First-principles data

Q: What does r²SCAN+U give for nickelblödite (Na2Ni(SO4)2·4H2O)?
A: The bulk modulus B is 40 GPa.

Task: estimate the r²SCAN+D3(BJ) result for rhombohedral ZnAl2Se4 [R-3m, no. 166] (biaxially strained by +2% in the (0001) plane).
Answer: harmonic mean of the directional hole effective masses 0.739 m_0, strain energy per atom 7.512 meV per atom and average of the two in-plane principal stresses (tension taken as positive) 2.558 GPa

Q: What does r²SCAN + SOC give for p-type transport in orthorhombic Ba3SiO [Pnma, no. 62] (remark: The undoped crystal's own electrons and holes change the coefficient by 10 μV/K or more up to 10¹⁹ per cm³ at 600 K and up to 10²⁰ at 900 K, and the second set's often at heavier doping and lower temperature too. Those values, of which some even have their sign reversed, hang on the gap, and on giving electrons and holes the same relaxation time. r2SCAN usually makes a gap too narrow. HSE06 gives these bands a gap of 0.60 eV)?
A: The thermopower S with 1e+18 carriers/cm³ at 300 K is 582 μV K⁻¹, the thermopower S with 1e+19 carriers/cm³ at 300 K is 385 μV K⁻¹, the thermopower S with 1e+20 carriers/cm³ at 300 K is 196 μV K⁻¹ and the thermopower S with 1e+21 carriers/cm³ at 300 K is 61 μV K⁻¹.

Task: estimate the r²SCAN result for the (010) facet of orthorhombic CaZrO3 (top layer CaO, then O, from the bulk band edges).
Answer: surface ionisation energy 5.00 eV